Computed values

[r²SCAN] HfFe3Ge2 (P63/mmc) (remark: metallic, and in good metals electrons carry most of the heat): Pugh ratio (K/G) = 2.49, longitudinal elastic wave velocity (vl) = 4.73 km/s, S-wave velocity VS = 2.42 km/s, mean acoustic wave velocity = 2.71 km/s, Debye temperature = 332 K, κ_min = 0.90 W/mK
[r²SCAN] wurtzite aluminum nitride (P63mc), Ga dopant on an Al site next to a Hf dopant on an Al site: pair binding energy for (Ga_Al-Hf_Al)⁺¹ from Ga_Al⁰ + Hf_Al⁺¹ (positive if bound) = 0.02 eV, pair binding energy for (Ga_Al-Hf_Al)⁰ from Ga_Al⁰ + Hf_Al⁰ (positive if bound) = 0.01 eV, pair binding energy for (Ga_Al-Hf_Al)⁻¹ from Ga_Al⁰ + Hf_Al⁻¹ (positive if bound) = 0.39 eV
[r2SCAN with HSE06 band edges] Cs2HfF6 (P-3m1), interstitial F (remark: further charges may be stable): PL band width W(300 K) for electron capture by the 0 state = 0.98 eV
[r²SCAN] TaMn2Ga5 (I4/mmm): Ta-site Vzz = -6.30 ×10²¹ V/m², asymmetry parameter of the electric field gradient at Ta = 0.00, Ta quadrupolar coupling magnitude = 483 MHz, maximum tantalum nuclear quadrupole resonance (NQR) frequency = 104 MHz, Mn-site Vzz = 5.36 ×10²¹ V/m², asymmetry parameter of the electric field gradient at Mn = 0.00
[r2SCAN+rVV10] SrCaTe2 (R-3m) (remark: without LO-TO splitting): highest-frequency Γ mode without LO–TO splitting = 198 cm^-1
[r2SCAN+rVV10] CsVS2 (C2/c), for T = 600 K: a-axis κph within one 100 nm crystallite = 0.66 W/mK, b-axis lattice thermal conductivity of a single 100 nm grain = 0.35 W/mK, lattice thermal conductivity along the c axis within a single 100 nm grain = 2.2 W/mK
[r2SCAN+rVV10] Ag2ZnSnTe2S2 (Fmm2): elastic constant C44 = 13.4 GPa, elastic constant C55 = 20.1 GPa, elastic constant C66 = 7.3 GPa
[r²SCAN] YAuF6 (R-3) (remark: doubtful: it relaxed to a cell whose proportions differ from the given one's by over 8%): frequency of the lowest Γ-point optical mode (negative values denote imaginary frequencies) = -292.6 cm^-1
[r²SCAN] Cu2CdSiTe2S2 (110) (C2), top layer half a layer of Cd, then Te, from the bulk band edges: surface ionization potential = 4.67 eV
[PET-MAD-S 1.6 (machine-learned potential)] AgBaIrH6 (F-43m): formation energy per atom = -0.34 eV/atom
[r²SCAN] Al3GaO6 (Pc), -2% strain applied along the [010] axis: static εr = 13.0
[PET-OMAD-S (machine-learned potential)] InAl2GaN2Sb2 (Pm): bulk elastic modulus = 82 GPa
[GGA-PBEsol] stolzite (PWO), +0.5% strain applied along the [001] axis: harmonic average of the effective mass of holes over crystal directions = 1.409 m₀, E_strain = 0.034 meV per atom, σ (uniaxial, tension positive) = 0.324 GPa
[r²SCAN] VAs (P-6m2): spectral position of the reflectivity minimum = 410 nm, reflectance R(λ_dip) = 30 %
[r2SCAN+U] Rb2CuNiCl6 (I4/mmm): in-plane (ab) electron effective mass = 2.5 m₀, electron effective mass along c = 14 m₀
[r2SCAN with HSE06 band edges] rutile titania (P42/mnm), vanadium dopant on a Ti site, under the most favorable growth conditions for the defect: charge-state -1 formation energy (EF at the VB maximum) = 2.49 eV, charge-state -2 formation energy (EF at the VB maximum) = 5.35 eV
[HSE] Fr2CsSb (Fm-3m): calculated direct band gap = 1.45 eV
[HSE] Sr2ScAuO6 (Fm-3m): calculated direct band gap = 3.301 eV
[r2SCAN+rVV10] Cu6NbVTe8 (P-42m): E above hull = 0.0 meV per atom, E_coh = 3.84 eV/atom, crystal density = 6.33 g cm⁻³, energy of formation including the spin-orbit interaction = -0.295 eV/atom
[Boltzmann equation in r2SCAN+rVV10] Bi4Te3Se3 (R3m): r2SCAN BTE coherent share of κ_lat at 300 K = 10.28 %, mean relative spectral width of the phonon modes at 300 K from Boltzmann transport theory at the r²SCAN level = 3.35 %, BTE-calculated mean phonon thermal conductivity κph at 300 K using the r²SCAN functional = 1.58 W/mK
[r2SCAN+rVV10] NiPtTe4 (P2/m): shortest interlayer contact = 3.42 angstrom
[r2SCAN with HSE06 band edges] crystalline W3Ag on top of a-HfO2, interfacial oxygen 7 nm⁻² (remark: a learned potential made the glass; doubtful): p-SBH = 3.275 eV
[r2SCAN+rVV10] C7H7IN2O3 (P-1): elastic constant C45 = -7.6 GPa, elastic constant C46 = 2.0 GPa, elastic constant C56 = -5.2 GPa
[r2SCAN+rVV10] bilayer MnBr2: separation energy per unit area = 0.195 J/m², shear stiffness per unit area = 9.68 GPa/nm, vdW gap between facing atomic planes = 3.24 angstrom